Calculated properties

compound	space group	case	method	remark	result	experiment
Ta5NbCN2	P3m1	-	PET-OMat-S (machine-learned potential)	-	wavenumber of the lowest-lying optical phonon at the Brillouin zone centre (negative if imaginary) 40.86 1/cm	-
ZnIr2Zr	P4/mmm	biaxially strained by +0.75% in the (110) plane	DFT (r2SCAN)	-	wavenumber of the lowest-lying optical phonon at the Brillouin zone centre (negative if imaginary) 117.0 1/cm	-
CaSrNBr	P63mc	using the SrCaNI cell parameters	r2SCAN+D4	-	wavenumber of the lowest-lying optical phonon at the Brillouin zone centre (negative if imaginary) 36.32 1/cm; mean electronic dielectric constant ε∞ 4.448; n_avg (long-wavelength limit, mean over directions) 2.109; refractive index difference ne − no -0.049	-
β-lutetium pyrosilicate	-	-	r2SCAN+D3(BJ)-ATM	-	wavenumber of the lowest-lying optical phonon at the Brillouin zone centre (negative if imaginary) 90.80 1/cm; mean electronic dielectric constant ε∞ 3.105; n_avg (long-wavelength limit, mean over directions) 1.762	Lu2Si2O7 (C2/m): refractive index = 1.74 (Ce-doped)
NiFe2Mn	R-3m	-	DFT (r2SCAN)	-	wavenumber of the lowest-lying optical phonon at the Brillouin zone centre (negative if imaginary) 98.40 1/cm	-
CuAg2KO2	I4/mmm	-	SOGGA	-	wavenumber of the lowest-lying optical phonon at the Brillouin zone centre (negative if imaginary) 36.43 1/cm	-
NiYB2	Amm2	ε_[100] = +2.25%, uniaxial	hybrid DFT (HSE06)	-	wavenumber of the lowest-lying optical phonon at the Brillouin zone centre (negative if imaginary) 138.6 1/cm	-
Sr2ScTaO6	R-3	-	DFT (r2SCAN)	-	wavenumber of the lowest-lying optical phonon at the Brillouin zone centre (negative if imaginary) -28.88 1/cm; mean electronic dielectric constant ε∞ 4.292; n_avg (long-wavelength limit, mean over directions) 2.072; refractive index difference ne − no -0.019	-
ordered Sc0.5Al0.5N	Pmmn	-	DFT (r2SCAN)	-	wavenumber of the lowest-lying optical phonon at the Brillouin zone centre (negative if imaginary) 122.8 1/cm; average lattice thermal conductivity at 300 K 11.40 W m⁻¹ K⁻¹; orientation-averaged phonon thermal conductivity at 300 K for isotopically pure material 11.41 W m⁻¹ K⁻¹	-
cubic perovskite MoBaO3	Pm-3m	ε_[111] = -1%, uniaxial	DFT (PBEsol)	-	wavenumber of the lowest-lying optical phonon at the Brillouin zone centre (negative if imaginary) 137.3 1/cm	-
HfBaAs2O8	C2/m	-	r2SCAN+D3(BJ)-ATM	-	wavenumber of the lowest-lying optical phonon at the Brillouin zone centre (negative if imaginary) 28.98 1/cm; mean electronic dielectric constant ε∞ 3.063; n_avg (long-wavelength limit, mean over directions) 1.750	-
TlAsF6	R-3	-3% biaxial strain in the (11-20) plane	DFT (PBEsol)	-	wavenumber of the lowest-lying optical phonon at the Brillouin zone centre (negative if imaginary) 30.68 1/cm; mean electronic dielectric constant ε∞ 2.487; n_avg (long-wavelength limit, mean over directions) 1.577	-
ZnNi3CuHf	R3m	-	PET-OMat-S (machine-learned potential)	-	wavenumber of the lowest-lying optical phonon at the Brillouin zone centre (negative if imaginary) 89.36 1/cm	-
BaIn2O4	Fd-3m	at 4.5 GPa	DFT (r2SCAN)	-	wavenumber of the lowest-lying optical phonon at the Brillouin zone centre (negative if imaginary) 95.62 1/cm; mean electronic dielectric constant ε∞ 3.989; n_avg (long-wavelength limit, mean over directions) 1.997; refractive index difference ne − no 0.000	-
ordered AlP0.5Sb0.5	R3m	3 GPa	DFT (PBEsol)	-	wavenumber of the lowest-lying optical phonon at the Brillouin zone centre (negative if imaginary) 62.07 1/cm; average lattice thermal conductivity at 300 K 27.34 W m⁻¹ K⁻¹; κ_lat ⊥ c at 300 K 29.71 W m⁻¹ K⁻¹; c-axis lattice thermal conductivity at 300 K 22.60 W m⁻¹ K⁻¹; orientation-averaged phonon thermal conductivity at 300 K for isotopically pure material 27.70 W m⁻¹ K⁻¹	-
TaTlK2Se4	I-42m	-	DFT (PBEsol)	-	wavenumber of the lowest-lying optical phonon at the Brillouin zone centre (negative if imaginary) 39.11 1/cm; mean electronic dielectric constant ε∞ 5.649; n_avg (long-wavelength limit, mean over directions) 2.377; refractive index difference ne − no 0.423	-
wurtzite cadmium oxide	P63mc	-	DFT (r2SCAN)	-	wavenumber of the lowest-lying optical phonon at the Brillouin zone centre (negative if imaginary) 58.73 1/cm	-
orthorhombic platinum silicide	Pnma	biaxially strained by -1.5% in the (100) plane	DFT (PBEsol)	-	wavenumber of the lowest-lying optical phonon at the Brillouin zone centre (negative if imaginary) 15.05 1/cm	-
Ga2AlPBi2	I-4m2	-	DFT (PBEsol)	-	wavenumber of the lowest-lying optical phonon at the Brillouin zone centre (negative if imaginary) 32.91 1/cm	-
hexagonal gallium(III) sulfide	-	biaxially strained by +2% in the (0001) plane	DFT (PBEsol)	-	wavenumber of the lowest-lying optical phonon at the Brillouin zone centre (negative if imaginary) 42.67 1/cm; mean electronic dielectric constant ε∞ 6.105; n_avg (long-wavelength limit, mean over directions) 2.471; refractive index difference ne − no 0.038	unstrained Ga2S3 (β, monoclinic, Cc): size of the birefringence = 0.0239 (single crystal); unstrained Ga2S3 (γ, F-43m): electronic permittivity = 5.8 (298 K, infrared reflectivity)
antiperovskite SnCa3O	-	ε_[111] = -3%, uniaxial	rev-vdW-DF2	-	wavenumber of the lowest-lying optical phonon at the Brillouin zone centre (negative if imaginary) 112.5 1/cm	-
Co4YMg	F-43m	-	HSEsol	doubtful: the run may have ended in a false, metastable or unconverged electronic or spin state	wavenumber of the lowest-lying optical phonon at the Brillouin zone centre (negative if imaginary) -371.4 1/cm	-
CrCo2Ir2ZnGa2	P4mm	-	MACE-MPA-0 (machine-learned potential)	-	wavenumber of the lowest-lying optical phonon at the Brillouin zone centre (negative if imaginary) 83.68 1/cm	-
Pt5ScS	P4/mmm	-	DFT (PBEsol)	-	wavenumber of the lowest-lying optical phonon at the Brillouin zone centre (negative if imaginary) 73.77 1/cm; ab-plane electron-phonon resistivity at 300 K 40.26 micro-ohm cm; phonon resistivity ρph parallel to c at T = 300 K 37.23 micro-ohm cm; dimensionless electron–phonon coupling λel-ph 0.464; electronic mean free path ℓ at 300 K 5.529 nm	-